{"compound": "trigonal CMn₃N₂Ti₉", "space_group": "P3̄m1", "method": "MACE-MPA-0 (machine-learned potential)", "atomic volume [Å^3/atom]": 13.8}
{"compound": "tetragonal Mn₂Pt₉Sn intermetallic", "space_group": "P4/mmm", "method": "r2SCAN", "saturation magnetization [T]": 0.60, "electron spin polarisation at εF [%]": 18}
{"compound": "orthorhombic rubidium hydroxide", "space_group": "Cmc2₁", "system": "conduction-band electrons", "method": "r2SCAN+SOC", "Seebeck coefficient (1e+18 cm⁻³ doping, 900 K) [μV K⁻¹]": -523, "Seebeck coefficient (1e+19 cm⁻³ doping, 900 K) [μV K⁻¹]": -326, "Seebeck coefficient (1e+20 cm⁻³ doping, 900 K) [μV K⁻¹]": -146}
{"compound": "tetragonal GeLa₄O₄Pb₃", "space_group": "I4mm", "system": "lattice fixed to that of La₄SnPb₃O₄", "method": "BLYP", "remark": "doubtful", "density of electronic states g(E) within roughly 0.4 eV on either side of the Fermi level [states/eV per atom]": 0.328}
{"compound": "tetragonal ordered Ba₀.₅Sr₀.₅In", "space_group": "P4/mmm", "method": "r2SCAN", "bandwidth of hyperbolic dispersion [eV]": 0.00, "interband ε2 averaged over 800–2500 nm": 22}
{"compound": "C5H5CoN5O3", "space_group": "P-1", "method": "r2SCAN+rVV10", "average electron effective mass [m_e]": 8.00}
{"compound": "tetragonal HNSr", "space_group": "I4mm", "method": "optB88-vdW", "average electron effective mass [m_e]": 0.29}
{"compound": "orthorhombic CrCoP (chromium cobalt phosphide)", "space_group": "Pnma", "method": "r2SCAN", "Young's modulus E [GPa]": 281}
{"compound": "monoclinic Mn₂Fe₂Pt₄Ni₅ intermetallic", "space_group": "Cm", "method": "r2SCAN+rVV10", "remark": "doubtful: it includes the strain energy of another functional's geometry", "heat of formation [eV/atom]": -0.27}
{"compound": "tetragonal SrNbIr intermetallic", "space_group": "P4/nmm", "method": "HSE06", "density of electronic states g(E) within roughly 0.4 eV on either side of the Fermi level [states/eV per atom]": 0.611}
{"compound": "orthorhombic lead cyanamide", "space_group": "Pnma", "system": "freestanding sheet, 2-layer slab", "method": "r2SCAN+rVV10", "E_vac − E_CBM [eV]": 2.48}
{"compound": "CaAgBiS3", "space_group": "P21/m", "method": "r2SCAN", "electron density-of-states effective mass [m_e]": 0.84, "NC (300 K) [per cm³]": 1.9e+19, "energy separation to the next conduction band [eV]": 0.35, "effective hole mass [m_e]": 1.4, "density of states effective mass of holes [m_e]": 3.6, "valence band effective density of states Nv at room temperature [per cm³]": 1.7e+20}
{"compound": "trigonal Ca₂Bi₂Se₅ (calcium bismuth selenide)", "space_group": "P3̄m1", "method": "r2SCAN+SOC", "remark": "The undoped crystal's own electrons and holes change the coefficient by 10 μV/K or more up to 10¹⁸ per cm³ at 600 K and up to 10¹⁹ at 900 K, and the second set's often at heavier doping and lower temperature too. Those values, of which some even have their sign reversed, hang on the gap, and on giving electrons and holes the same relaxation time. r2SCAN usually makes a gap too narrow. HSE06 gives these bands a gap of 0.72 eV", "Seebeck coefficient along a at zero doping and T = 300 K [μV K⁻¹]": -268, "Seebeck coefficient along a at zero doping and T = 600 K [μV K⁻¹]": -141, "Seebeck coefficient along a at zero doping and T = 900 K [μV K⁻¹]": -122, "thermoelectric power of the undoped crystal parallel to the c axis at room temperature [μV K⁻¹]": -357, "thermoelectric power of the undoped crystal parallel to the c axis at 600 K [μV K⁻¹]": -251}
{"compound": "RbBe2F5", "space_group": "C2", "method": "HISS", "calculated energy gap [eV]": 10.50}
{"compound": "orthorhombic Y₂Co₃Ge₅ (yttrium cobalt germanide)", "space_group": "Ibam", "method": "r2SCAN+SOC", "magneto-crystalline anisotropy energy density K_MCA [MJ/m³]": 0.059, "anisotropy energy E_ani [meV per magnetic atom]": 0.059, "spin-only magnetisation [T]": 0.06}
{"compound": "rhombohedral CuS₃Sn₂Te", "space_group": "R3̄m", "method": "r2SCAN+rVV10", "occupied Te 5s band center relative to the valence band maximum [eV]": -10.97, "tellurium 5p occupation number per atom": 4.3, "occupied Te 5p band center relative to the valence band maximum [eV]": -2.43, "sulfur 3p occupation number per atom": 4.7, "occupied S 3p band center relative to the valence band maximum [eV]": -3.47}
{"compound": "monoclinic Ag₅Zn₂F₁₂ (silver zinc fluoride)", "space_group": "C2/m", "method": "r2SCAN", "total magnetic moment per atom [μ_B/atom]": 0.00}
{"compound": "trigonal CsYPuI₆ (cesium yttrium plutonium iodide)", "space_group": "P312", "method": "r2SCAN+rVV10", "calculated energy gap [eV]": 0.47}
{"compound": "cubic B₆Be₄O₁₂S", "space_group": "I4̄3m", "method": "r2SCAN shifted to the HSE06 gap", "direct absorption onset at α = 10 μm⁻¹ [eV]": 9.19, "589 nm absorption coefficient due to k-conserving transitions [per μm]": 0.00, "η_max of an ideal 0.5 μm thick solar cell (direct transitions only) [%]": 0.0}
{"compound": "WMo2", "space_group": "I4/mmm", "method": "r2SCAN", "tungsten 5d occupation number per atom": 4.8, "occupied W 5d band centre relative to EF [eV]": -3.12, "molybdenum 4d occupation number per atom": 5.2, "occupied Mo 4d band centre relative to EF [eV]": -3.04}
{"compound": "RbBiIF3", "space_group": "C2/m", "method": "r2SCAN", "Vzz(Rb) [×10²¹ V/m²]": 1.92, "rubidium electric field gradient (EFG) asymmetry parameter": 0.39, "modulus of the rubidium nuclear quadrupole coupling e²Qq/h [MHz]": 6.19, "position of the highest-frequency peak in the rubidium NQR spectrum [MHz]": 3.17, "Vzz(Bi) [×10²¹ V/m²]": -34.3, "bismuth electric field gradient (EFG) asymmetry parameter": 0.92}
{"compound": "monoclinic ZrSnS₄ (zirconium tin sulfide)", "space_group": "C2/c", "system": "freestanding sheet, 2-layer slab", "method": "r2SCAN+D3(BJ)", "energy of cleavage [J/m²]": 0.31}
{"compound": "tetragonal MgHfIn₂ intermetallic", "space_group": "P4/mmm", "method": "r2SCAN", "elastic stiffness constant C11 [GPa]": 146, "elastic stiffness constant C12 [GPa]": 40.7, "elastic stiffness constant C13 [GPa]": 53.9, "elastic stiffness constant C33 [GPa]": 150, "elastic stiffness constant C44 [GPa]": 50.9, "elastic stiffness constant C66 [GPa]": 53.7}
{"compound": "orthorhombic AgZnAl intermetallic", "space_group": "Imm2", "method": "r2SCAN", "elastic stiffness constant C44 [GPa]": 71.8, "elastic stiffness constant C55 [GPa]": 60.7, "elastic stiffness constant C66 [GPa]": 29.2}